First-principles data

InPdLa [#189] was studied in DFT (r2SCAN), where its ρλ along the worst axis equals 25.0 ×10⁻¹⁶ Ω m².
CaGaSi [P63/mmc] was studied in DFT (r2SCAN), where its ρλ along the worst axis equals 23.3 ×10⁻¹⁶ Ω m².
LaBi2RuO8 [Cmmm] was studied in DFT (r2SCAN), where its ρλ along the worst axis equals 49.6 ×10⁻¹⁶ Ω m².
Within DFT (r2SCAN), Ce4CO3 [#166] is found to have a ρλ along the worst axis of 24.3 ×10⁻¹⁶ Ω m².
Within DFT (r2SCAN), Ga6RhTi5 [#71] is found to have a ρλ along the worst axis of 20.8 ×10⁻¹⁶ Ω m².
Ga3Ir4HfY2 [#115] was studied in DFT (r2SCAN), where its ρλ along the worst axis equals 47.9 ×10⁻¹⁶ Ω m².
Within DFT (r2SCAN), IrCuGa3 [C2/m] is found to have a ρλ along the worst axis of 28.3 ×10⁻¹⁶ Ω m².
Pd9CuGa2 [P4/mmm] was studied in DFT (r2SCAN), where its ρλ along the worst axis equals 11.5 ×10⁻¹⁶ Ω m².
Pd4Au4Sn [I4/mmm] was studied in DFT (r2SCAN), where its ρλ along the worst axis equals 15.5 ×10⁻¹⁶ Ω m².
LaC2 [#15] was studied in DFT (r2SCAN), where its ρλ along the worst axis equals 28.0 ×10⁻¹⁶ Ω m².
Within DFT (r2SCAN), V5TiC3 [#12] is found to have a ρλ along the worst axis of 18.3 ×10⁻¹⁶ Ω m².
CuRh3Mg4 [#139] was studied in DFT (r2SCAN), where its ρλ along the worst axis equals 16.3 ×10⁻¹⁶ Ω m².
Within DFT (r2SCAN), Ni4Pt7 [P-1] is found to have a ρλ along the worst axis of 13.2 ×10⁻¹⁶ Ω m² and a current spin polarisation P of 31 %.
Pt6Ba2GeAs [#166] was studied in DFT (r2SCAN), where its ρλ along the worst axis equals 48.1 ×10⁻¹⁶ Ω m².
Within DFT (r2SCAN), Sc4Ni2Ru [R-3m] is found to have a ρλ along the worst axis of 14.9 ×10⁻¹⁶ Ω m².
Ni3CuO6 [#65] was studied in r2SCAN+U, where its ρλ along the worst axis equals 384 ×10⁻¹⁶ Ω m² and its current spin polarisation P equals -96 %.
Within DFT (r2SCAN), Al4InAu3La2 [#115] is found to have a ρλ along the worst axis of 34.7 ×10⁻¹⁶ Ω m².
Within DFT (r2SCAN), Ir3Co3Cr2 [#187] is found to have a ρλ along the worst axis of 12.3 ×10⁻¹⁶ Ω m² and a current spin polarisation P of -19 %.
Within DFT (r2SCAN), Sr3Ge2Si2 [#71] is found to have a ρλ along the worst axis of 41.5 ×10⁻¹⁶ Ω m².
PdRuZr6 [#139] was studied in DFT (r2SCAN), where its ρλ along the worst axis equals 15.8 ×10⁻¹⁶ Ω m².
Within DFT (r2SCAN), Ru3HoB2 [#191] is found to have a ρλ along the worst axis of 13.0 ×10⁻¹⁶ Ω m².
Sc4NTe3 [Cmmm] was studied in DFT (r2SCAN), where its ρλ along the worst axis equals 46.7 ×10⁻¹⁶ Ω m² and its current spin polarisation P equals -4 %.
La6Bi3As2Se [C2/m] was studied in r2SCAN+rVV10, where its ρλ along the worst axis equals 56.7 ×10⁻¹⁶ Ω m².
Zn2Pd9Mn [#123] was studied in DFT (r2SCAN), where its ρλ along the worst axis equals 15.4 ×10⁻¹⁶ Ω m².
BiRh2Mg [#123] was studied in DFT (r2SCAN), where its ρλ along the worst axis equals 20.9 ×10⁻¹⁶ Ω m².
AlAuCa4 [#11] was studied in DFT (r2SCAN), where its ρλ along the worst axis equals 39.7 ×10⁻¹⁶ Ω m².
WPd6Pt [Amm2] was studied in DFT (r2SCAN), where its ρλ along the worst axis equals 23.3 ×10⁻¹⁶ Ω m².
Within DFT (r2SCAN), NiMnTa [#74] is found to have a ρλ along the worst axis of 20.4 ×10⁻¹⁶ Ω m².
Within DFT (r2SCAN), Y3Mg9Pd2 [Immm] is found to have a ρλ along the worst axis of 20.9 ×10⁻¹⁶ Ω m².
Within DFT (r2SCAN), Sc5AgIn4 [P4/mmm] is found to have a ρλ along the worst axis of 22.6 ×10⁻¹⁶ Ω m² and a current spin polarisation P of -10 %.
AuSc2Si2 [#127] was studied in DFT (r2SCAN), where its ρλ along the worst axis equals 18.0 ×10⁻¹⁶ Ω m².
HfTiP [Pnma] was studied in DFT (r2SCAN), where its ρλ along the worst axis equals 25.4 ×10⁻¹⁶ Ω m² and its current spin polarisation P equals 4 %.